First-principles data

r2SCAN run on Gd3ScO6 (R-3) finished: specific heat (300 K) = 0.336 J g⁻¹ K⁻¹